NiFe₅O₈ (C2/m) / r²SCAN+U / net magnetic moment 6.00 μB/formula unit
ReSeS (P1̄) / r²SCAN+rVV10 / net magnetic moment 0.00 μB/formula unit